First-principles data

## Ca(111)/ζ-Fe2N-type Mo2C(111)
r²SCAN+rVV10 results
ideal work of separation (W_sep): 2.33 J/m^2
work of adhesion (capped at twice the metal surface energy): 1.12 J/m^2
Young contact angle θY: 0 degrees
equilibrium interfacial distance d0: 1.64 angstrom

## Mo(110)/PdS2(001)
r²SCAN+rVV10 results
remark: this method failed a lab check: work of separation
separation work: 2.45 J/m^2

## TiO2(100) (P4_2/mnm)/LiTaO3(11-20)
r²SCAN+rVV10 results
separation work: 2.58 J/m^2
shortest distance across the interface: 1.86 angstrom
potential step due to the interface dipole: 0.33 eV

## Pd2Si(0001)/SrN2O6(111)
r²SCAN+rVV10 results
remark: this method failed a lab check: work of separation
separation work: 0.43 J/m^2

## RbLuSe2(10-14)/TiO2(100) (P4_2/mnm)
r²SCAN+rVV10 results
separation work: 0.709 J/m^2
shortest distance across the interface: 2.22 angstrom
potential step due to the interface dipole: -1.07 eV

## CuPd(110)/TaN(10−11) (ε-TaN type)
r²SCAN+rVV10 results
ideal work of separation (W_sep): 3.31 J/m^2
work of adhesion (capped at twice the metal surface energy): 3.31 J/m^2
Young contact angle θY: 46 degrees
equilibrium interfacial distance d0: 1.69 angstrom

## P213 PtAl(110) on Cmcm Y3Ge4(001)
r²SCAN+rVV10 results
separation work: 2.54 J/m^2
shortest distance across the interface: 2.43 angstrom
contact potential difference Φ(PtAl) − Φ(Y3Ge4): 1.95 eV

## I4/mcm AgAuF4(100) on P4/nmm SnO(001)
r²SCAN+rVV10 results
separation work: 1.74 J/m^2
shortest distance across the interface: 2.00 angstrom
potential step due to the interface dipole: 2.51 eV

## Fd-3m LaMg2(111) on Pnma MoGe2(001)
r²SCAN+rVV10 results
separation work: 2.81 J/m^2
shortest distance across the interface: 2.72 angstrom
contact potential difference Φ(LaMg2) − Φ(MoGe2): -2.20 eV

## Fm-3m TbAs(100) on P4/nmm LaOBr(001)
r²SCAN+rVV10 results
remark: this method failed a lab check: work of separation
separation work: 0.66 J/m^2

## SrPd2(100)/TiC(100)
r²SCAN+rVV10 results
separation work: 2.11 J/m^2
shortest distance across the interface: 2.03 angstrom
contact potential difference Φ(SrPd2) − Φ(TiC): -0.826 eV

## V2GaC(0001)/Au(111)
r²SCAN+rVV10 results
separation work: 4.44 J/m^2
shortest distance across the interface: 2.75 angstrom
contact potential difference Φ(V2GaC) − Φ(Au): -0.39 eV

## P63/mmc NiSb(10-10) on P63/mmc Mo2GaC(0001)
r²SCAN+rVV10 results
separation work: 2.92 J/m^2
shortest distance across the interface: 2.69 angstrom
contact potential difference Φ(NiSb) − Φ(Mo2GaC): 0.00 eV

## PbS(110)/LaScO3(001)
r²SCAN+rVV10 results
separation work: 1.02 J/m^2
shortest distance across the interface: 2.30 angstrom
potential step due to the interface dipole: 0.0583 eV

## Ti5Se4(100)/NaCl(100), fit 3
r²SCAN+rVV10 results
remark: this method failed a lab check: work of separation
separation work: 0.162 J/m^2

## In4Se3(010)/Cs2PbCl6(110)
r²SCAN+rVV10 results
separation work: 0.57 J/m^2
shortest distance across the interface: 2.39 angstrom
potential step due to the interface dipole: -1.21 eV

## ScPt(111)/Ti2AlC(0001)
r²SCAN+rVV10 results
separation work: 3.65 J/m^2
shortest distance across the interface: 2.52 angstrom
contact potential difference Φ(ScPt) − Φ(Ti2AlC): -0.471 eV

## ZnCl2(010)/c-BN(110)
r²SCAN+rVV10 results
separation work: 0.45 J/m^2
shortest distance across the interface: 2.02 angstrom
potential step due to the interface dipole: 0.56 eV

## fcc Co(111)/hexagonal BN(0001)
r²SCAN+rVV10 results
remark: this method failed a lab check: work of separation
separation work: 1.07 J/m^2

## Pd(001) on PtCoO2(11−20) (delafossite structure)
r²SCAN+rVV10 results
ideal work of separation (W_sep): 2.51 J/m^2
work of adhesion (capped at twice the metal surface energy): 2.51 J/m^2
Young contact angle θY: 79 degrees
equilibrium interfacial distance d0: 1.95 angstrom

## CaWO4(001)/CaO(100)
r²SCAN+rVV10 results
separation work: 0.556 J/m^2
shortest distance across the interface: 2.32 angstrom
potential step due to the interface dipole: 1.80 eV

## hexagonal MoTe2(0001)/TlErS2(0001)
r²SCAN+rVV10 results
separation work: 0.198 J/m^2
shortest distance across the interface: 3.72 angstrom
potential step due to the interface dipole: 0.0219 eV

## SnSb2Te4(0001)/BaBr2(001)
r²SCAN+rVV10 results
separation work: 0.24 J/m^2
shortest distance across the interface: 3.44 angstrom
potential step due to the interface dipole: -0.11 eV

## Zr5Ge3(10-10)/Ag2SO4(011)
r²SCAN+rVV10 results
remark: this method failed a lab check: work of separation
separation work: 2.55 J/m^2